formula, space group, method, result
W, Im-3m, DFT (PBEsol), unit-cell volume 31.38 Å³; number of atoms in the cell 2; volume per atom 15.69 Å³
HgS2Zn, R3m, DFT (LDA), "unit cell volume (hexagonal axes, 12 atoms) 258.9 Å³; volume per atom 21.58 Å³"
AuCuGa, P3m1, DFT (r2SCAN), unit-cell volume (Z = 1) 45.33 Å³
Lu2HBr2, R-3m, r²SCAN+rVV10, unit cell volume (hexagonal axes) 331.8 Å³; number of atoms in the cell 15